Calculated properties

compound, space group, case, method, remark, result
TaNbSn, I4mm, -, DFT (r2SCAN), -, volume 19.0 Å3/atom
BaCu2Zn2As3, Cmcm, -, DFT (r2SCAN), -, R(450 nm) 44 %; R(550 nm) 41 %; R(633 nm) 35 %; R(650 nm) 33 %
cubic PdSi64, P-43m, -, DFT (r2SCAN), -, E_hull 27 meV per atom; atomization energy per atom 4.65 eV/atom; ρ 2.43 g/cm^3
monoclinic AgTiO5P, C2/c, -, DFT (r2SCAN), -, effective electron mass at 2° to the c direction 0.80 m_0; m_n* at 2° to the bc-plane normal 11 m_0; effective mass of electrons along the crystallographic b axis 12 m_0
orthorhombic Al4RuSr, Pmma, -, DFT (r2SCAN), -, average net Bader charge per Sr atom 1.31 e; average net Bader charge per Ru atom -4.72 e; average net Bader charge per Al atom 0.85 e
Zn3V4(PO4)6, P-1, -, r2SCAN+U, -, elastic constant C11 297 GPa; elastic constant C12 88.5 GPa; elastic constant C13 74.3 GPa; elastic constant C22 226 GPa; elastic constant C23 109 GPa; elastic constant C33 199 GPa
orthorhombic Cs3H2F, Immm, -, PBEsol+D3(BJ), -, formation energy -1.28 eV/atom
tetragonal PbSbSe2F, P4/nmm, -, hybrid DFT (HSE06), -, calculated band gap 0.38 eV
orthorhombic Al5Ta3, Cmmm, -, DFT (r2SCAN), -, formation energy -0.27 eV/atom
monoclinic Ru2O6S, P2/c, -, r2SCAN+rVV10, -, maximum local magnetic moment 1.29 μ_B; magnetization 0.00 T
(0 1 0) monoclinic BiCsN surface, C2/m, film thickness 8.1 Å, HSE12s+SOC, doubtful: it includes the strain energy of another functional's geometry, surface formation energy 0.12 J/m^2
InP, -, complex of Cd replacing In and H in an interstitial position (Cd_In–H_i), hybrid DFT (HSE06), -, pair binding energy (> 0 is attractive) for E_F at the VBM 0.82 eV; pair binding energy (> 0 is attractive) for E_F at midgap 0.82 eV; pair binding energy (> 0 is attractive) for E_F at the CBM 0.77 eV; pair binding energy (> 0 is attractive) for neutral defects 2.17 eV
tetragonal PtNiY2C, P4/mmm, -, r2SCAN+rVV10, -, volume 17.5 Å3/atom
orthorhombic InNaK2P2, Ibam, absolute temperature 300 K, r2SCAN+rVV10, -, intragranular κ_lat along the a axis (grain size 100 nm) 1.6 W/(m K); κ_L along b in a single 100 nm grain 1.1 W/(m K); intragranular κ_lat along the c axis (grain size 100 nm) 2.1 W/(m K)
tetragonal CuNi2Sc2, P4/mbm, -, DFT (r2SCAN), -, R(450 nm) 56 %; R(550 nm) 58 %; R(633 nm) 60 %; R(650 nm) 60 %
triclinic LaFeO4, P-1, -, r2SCAN+U, -, effective hole mass 17° away from the [1−11] direction 1.5 m_0; effective hole mass 18° away from the [1−10] direction 3.3 m_0; effective hole mass 13° away from the [110] direction 9.5 m_0
tetragonal PtRuW2, P4/mmm, -, DFT (LDA), doubtful, density of electronic states g(E) within roughly 0.2 eV on either side of the Fermi level 0.471 states/eV per atom
tetragonal KLu(C2O4)2·4H2O, I41/a, -, r2SCAN+rVV10, -, average Bader volume of K 19.4 Å³; average Bader volume of Lu 11.4 Å³; average Bader volume of H 2.0 Å³; average Bader volume of C 5.4 Å³; average Bader volume of O 17.1 Å³
orthorhombic SnAg2SiS4, Pmn21, -, DFT (r2SCAN), -, wavenumber of the most intense Raman band 389 cm⁻¹; percentage contribution of the strongest mode to the total integrated Raman intensity 14; scattering efficiency of the most intense Raman band 1100 ×10⁻⁹ per cm per sr; combined scattering efficiency of all Raman-active modes 7700 ×10⁻⁹ per cm per sr; mean ε_∞ 7.19
SrCu4Sn2, I4/mcm, +1.2% biaxial strain in the (001) plane, PET-MAD-S 1.6 (machine-learned potential), -, volume 18.8 Å3/atom
orthorhombic GaCuTeSe, I212121, Pt replacing Cu (Pt_Cu), "the study of a defect (r2SCAN+rVV10, along one configuration coordinate)", -, FWHM of the defect emission band at 300 K 0.16 eV
orthorhombic Ga5InSc6, Immm, -, DFT (r2SCAN), -, hyperbolic bandwidth 0.00 eV; mean interband ε″ (800–2500 nm) 30
cubic SnPdRhHf, F-43m, lattice fixed to that of HfRhNiSn, DFT (LDA), -, density of electronic states g(E) within roughly 0.2 eV on either side of the Fermi level 0.553 states/eV per atom; average electron speed at the Fermi level 4.002 10⁵ m/s
trigonal Zn2SrBaO2Te2, P3m1, -, DFT (r2SCAN), -, bulk modulus B_0 49 GPa
rock-salt BaO, Fm-3m, -, DFT (r2SCAN), -, average linear CTE at 1000 K 15.9 ×10⁻⁶ K⁻¹
trigonal SnTl2As2S6, P-3, -, r2SCAN and r2SCAN+rVV10, -, max. polar LO freq. 406 cm⁻¹
Na2TlRhCl6, R3, -, hybrid DFT (HSE06), -, calculated band gap 2.97 eV
monoclinic TlCs2P7, Cm, -, r2SCAN+rVV10, -, ρ 3.86 g/cm^3; energy relative to competing phases 31 meV per atom; atomization energy per atom 3.23 eV/atom
orthorhombic Si(NH3)2F4·2NH3, Cmce, -, r2SCAN+rVV10, -, splitting of the top two valence bands 0.00 eV
monoclinic Ti3Te4, C2/m, -, DFT (r2SCAN), -, calculated band gap 0.00 eV
"a-AlSiSrON (17.6 at.% Al, 17.2 at.% Si, 3.4 at.% Sr, 56.8 at.% O and 4.9 at.% N)", -, -, DFT (r2SCAN), a learned potential made the glass, ΔE_form -2.878 eV/atom
hexagonal ScPo, P63/mmc, -, DFT (r2SCAN), -, formation energy -0.95 eV/atom